First-principles data

When Sc₂Se₃ (Fddd, #70) is calculated with HSE06 + spin-orbit coupling, the thermopower S (undoped, T = 900 K) is -87 μV K⁻¹.

When AuLa₂As₂O (C2/m, #12) is calculated with HSE06 + spin-orbit coupling, the Seebeck coefficient α without doping (third most conductive axis, T = 300 K) is -231 μV K⁻¹, the Seebeck coefficient α without doping (third most conductive axis, T = 600 K) is -229 μV K⁻¹ and the Seebeck coefficient α without doping (third most conductive axis, T = 900 K) is -235 μV K⁻¹.

When Ta₂La₂CaN₆ (I4/mmm, #139) is calculated with HSE06 + spin-orbit coupling, the a-axis Seebeck coefficient αa (undoped, T = 600 K) is -378 μV K⁻¹ and the a-axis Seebeck coefficient αa (undoped, T = 900 K) is -248 μV K⁻¹.

We ran HSE06 + spin-orbit coupling on In₄Se₃ (Pnnm, #58) and found that its Seebeck coefficient Sc of the undoped material at 300 K is -804 μV K⁻¹, its Seebeck coefficient Sc of the undoped material at 600 K is -415 μV K⁻¹ and its Seebeck coefficient Sc of the undoped material at 900 K is -304 μV K⁻¹.

We ran HSE06 + spin-orbit coupling on Ca3Mg2Cu2As4 (P-3m1) and found that its a-axis Seebeck coefficient αa (undoped, T = 600 K) is 158 μV K⁻¹, its a-axis Seebeck coefficient αa (undoped, T = 900 K) is 127 μV K⁻¹, its Seebeck coefficient Sc of the undoped material at 600 K is -825 μV K⁻¹ and its Seebeck coefficient Sc of the undoped material at 900 K is -663 μV K⁻¹.

We ran r2SCAN + spin-orbit coupling on ordered Ge₀.₃₁₂₅Si₀.₆₈₇₅ (P1, #1) (remark: The undoped crystal's own electrons and holes change the coefficient by 10 μV/K or more up to 10¹⁹ per cm³ at 900 K, and the second set's often at heavier doping and lower temperature too. Those values hang on the gap, and on giving electrons and holes the same relaxation time. r2SCAN usually makes a gap too narrow. HSE06 gives these bands a gap of 1.03 eV) and found that its thermopower S (undoped, T = 600 K) is -66 μV K⁻¹ and its thermopower S (undoped, T = 900 K) is -6 μV K⁻¹.

When Sn₃Se₂S₂ (C2/m, #12) is calculated with HSE06 + spin-orbit coupling, the thermopower S (undoped, T = 600 K) is -386 μV K⁻¹ and the thermopower S (undoped, T = 900 K) is -293 μV K⁻¹.

When InAsTe₃ (P2₁/m, #11) is calculated with r2SCAN + spin-orbit coupling (remark: The undoped crystal's own electrons and holes change the coefficient by 10 μV/K or more up to 10²⁰ per cm³ at 300 K, up to 10²¹ at 600 K and up to 10²¹ at 900 K, and the second set's often at heavier doping and lower temperature too. Those values, of which some even have their sign reversed, hang on the overlap, and on giving electrons and holes the same relaxation time. r2SCAN can close a real gap. HSE06 gives these bands a gap of 0.09 eV), the Seebeck coefficient α without doping (third most conductive axis, T = 300 K) is 129 μV K⁻¹, the Seebeck coefficient α without doping (third most conductive axis, T = 600 K) is 84 μV K⁻¹ and the Seebeck coefficient α without doping (third most conductive axis, T = 900 K) is 10 μV K⁻¹.

When Sn₂Pt₂NbY (Pmn2₁, #31) is calculated with r2SCAN + spin-orbit coupling (remark: The undoped crystal's own electrons and holes change the coefficient by 10 μV/K or more up to 10¹⁸ per cm³ at 600 K and up to 10¹⁹ at 900 K, and the second set's often at heavier doping and lower temperature too. Those values, of which some even have their sign reversed, hang on the gap, and on giving electrons and holes the same relaxation time. HSE06 gives these bands a gap of 0.93 eV), the Seebeck coefficient Sc of the undoped material at 300 K is -485 μV K⁻¹, the Seebeck coefficient Sc of the undoped material at 600 K is -287 μV K⁻¹ and the Seebeck coefficient Sc of the undoped material at 900 K is -224 μV K⁻¹.

When HfAuIn (F-43m) is calculated with r2SCAN + spin-orbit coupling (remark: The undoped crystal's own electrons and holes change the coefficient by 10 μV/K or more up to 10¹⁹ per cm³ at 600 K and up to 10²⁰ at 900 K, and the second set's often at heavier doping and lower temperature too. Those values, of which some even have their sign reversed, hang on the gap, and on giving electrons and holes the same relaxation time. HSE06 gives these bands a gap of 0.51 eV), the thermopower S (undoped, T = 300 K) is -362 μV K⁻¹, the thermopower S (undoped, T = 600 K) is -207 μV K⁻¹ and the thermopower S (undoped, T = 900 K) is -157 μV K⁻¹.

When BaAg2SiTe3Se (P1) is calculated with r2SCAN + spin-orbit coupling (remark: The undoped crystal's own electrons and holes change the coefficient by 10 μV/K or more up to 10¹⁹ per cm³ at 600 K and up to 10¹⁹ at 900 K, and the second set's often at heavier doping and lower temperature too. Those values hang on the gap, and on giving electrons and holes the same relaxation time. r2SCAN usually makes a gap too narrow. HSE06 gives these bands a gap of 0.55 eV), the thermopower S (undoped, T = 300 K) is 48 μV K⁻¹, the thermopower S (undoped, T = 600 K) is 30 μV K⁻¹ and the thermopower S (undoped, T = 900 K) is 24 μV K⁻¹.

When D023 Al₃Hf is calculated with r2SCAN + spin-orbit coupling (remark: The undoped crystal's own electrons and holes change the coefficient by 10 μV/K or more up to 10²¹ per cm³ at 300 K, up to 10²¹ at 600 K and up to 10²¹ at 900 K, and the second set's often at heavier doping and lower temperature too. Those values, of which some even have their sign reversed, hang on the overlap, and on giving electrons and holes the same relaxation time), the Seebeck coefficient Sc of the undoped material at 300 K is -5 μV K⁻¹, the Seebeck coefficient Sc of the undoped material at 600 K is -9 μV K⁻¹ and the Seebeck coefficient Sc of the undoped material at 900 K is -12 μV K⁻¹.

When HgIn4P4S (R3m) is calculated with HSE06 + spin-orbit coupling, the a-axis Seebeck coefficient αa (undoped, T = 600 K) is -644 μV K⁻¹, the a-axis Seebeck coefficient αa (undoped, T = 900 K) is -421 μV K⁻¹, the Seebeck coefficient Sc of the undoped material at 600 K is -957 μV K⁻¹ and the Seebeck coefficient Sc of the undoped material at 900 K is -620 μV K⁻¹.

We ran r2SCAN + spin-orbit coupling on β-Cd₃TeO₆ (remark: The undoped crystal's own electrons and holes change the coefficient by 10 μV/K or more up to 10¹⁸ per cm³ at 900 K, and the second set's often at heavier doping and lower temperature too. Those values hang on the gap, and on giving electrons and holes the same relaxation time. r2SCAN usually makes a gap too narrow. HSE06 gives these bands a gap of 2.44 eV) and found that its thermopower S (undoped, T = 900 K) is -665 μV K⁻¹.

When Li2BaMg2Ge2 (R-3m) is calculated with r2SCAN + spin-orbit coupling (remark: The undoped crystal's own electrons and holes change the coefficient by 10 μV/K or more up to 10²⁰ per cm³ at 300 K, up to 10²⁰ at 600 K and up to 10²⁰ at 900 K, and the second set's often at heavier doping and lower temperature too. Those values, of which some even have their sign reversed, hang on the overlap, and on giving electrons and holes the same relaxation time. r2SCAN can close a real gap. HSE06 gives these bands no gap), the thermopower S (undoped, T = 300 K) is -34 μV K⁻¹, the thermopower S (undoped, T = 600 K) is -37 μV K⁻¹ and the thermopower S (undoped, T = 900 K) is -37 μV K⁻¹.

We ran r2SCAN + spin-orbit coupling on HfAg₂Ba₂Se₅ (C2/m, #12) (remark: The undoped crystal's own electrons and holes change the coefficient by 10 μV/K or more up to 10¹⁸ per cm³ at 600 K and up to 10¹⁹ at 900 K, and the second set's often at heavier doping and lower temperature too. Those values, of which some even have their sign reversed, hang on the gap, and on giving electrons and holes the same relaxation time. r2SCAN usually makes a gap too narrow. HSE06 gives these bands a gap of 0.85 eV) and found that its thermopower S (undoped, T = 300 K) is 19 μV K⁻¹, its thermopower S (undoped, T = 600 K) is -32 μV K⁻¹ and its thermopower S (undoped, T = 900 K) is -62 μV K⁻¹.

We ran r2SCAN + spin-orbit coupling on ordered Mg₀.₂Cd₀.₈Te (I-4m2, #119) and found that its a-axis Seebeck coefficient αa (undoped, T = 900 K) is -469 μV K⁻¹ and its Seebeck coefficient Sc of the undoped material at 900 K is -576 μV K⁻¹.

We ran r2SCAN + spin-orbit coupling on CuGeAsS (R3m, #160) (remark: The undoped crystal's own electrons and holes change the coefficient by 10 μV/K or more up to 10²⁰ per cm³ at 300 K, up to 10²⁰ at 600 K and up to 10²¹ at 900 K, and the second set's often at heavier doping and lower temperature too. Those values, of which some even have their sign reversed, hang on the overlap, and on giving electrons and holes the same relaxation time. r2SCAN can close a real gap. HSE06 gives these bands a gap of 0.40 eV) and found that its thermopower S (undoped, T = 300 K) is -70 μV K⁻¹, its thermopower S (undoped, T = 600 K) is -76 μV K⁻¹ and its thermopower S (undoped, T = 900 K) is -81 μV K⁻¹.

We ran r2SCAN + spin-orbit coupling on Bi₃AsS₆ (P2₁/m, #11) (remark: The undoped crystal's own electrons and holes change the coefficient by 10 μV/K or more up to 10¹⁸ per cm³ at 600 K and up to 10²⁰ at 900 K, and the second set's often at heavier doping and lower temperature too. Those values, of which some even have their sign reversed, hang on the gap, and on giving electrons and holes the same relaxation time. r2SCAN usually makes a gap too narrow. HSE06 gives these bands a gap of 0.95 eV) and found that its thermopower S (undoped, T = 600 K) is -361 μV K⁻¹ and its thermopower S (undoped, T = 900 K) is -247 μV K⁻¹.

We ran HSE06 + spin-orbit coupling on ordered Ba₁.₅Ca₀.₅Ge (Ibam, #72) and found that its thermopower S (undoped, T = 300 K) is -185 μV K⁻¹, its thermopower S (undoped, T = 600 K) is -108 μV K⁻¹ and its thermopower S (undoped, T = 900 K) is -74 μV K⁻¹.

We ran HSE06 + spin-orbit coupling on Hf2SeS3 (P-3m1) and found that its thermopower S (undoped, T = 900 K) is 51 μV K⁻¹.

We ran r2SCAN + spin-orbit coupling on Bi₂DyO₄Cl (P4/mmm, #123) and found that its a-axis Seebeck coefficient αa (undoped, T = 900 K) is -644 μV K⁻¹ and its Seebeck coefficient Sc of the undoped material at 900 K is -519 μV K⁻¹.

We ran r2SCAN + spin-orbit coupling on ordered Hg₀.₅Zn₀.₅S (P-4m2, #115) (remark: The undoped crystal's own electrons and holes change the coefficient by 10 μV/K or more up to 10¹⁸ per cm³ at 900 K, and the second set's often at heavier doping and lower temperature too. Those values hang on the gap, and on giving electrons and holes the same relaxation time. r2SCAN usually makes a gap too narrow. HSE06 gives these bands a gap of 1.54 eV) and found that its thermopower S (undoped, T = 600 K) is -521 μV K⁻¹ and its thermopower S (undoped, T = 900 K) is -341 μV K⁻¹.

When SnPdS₃ (C2/m, #12) is calculated with HSE06 + spin-orbit coupling, the thermopower S (undoped, T = 900 K) is -526 μV K⁻¹.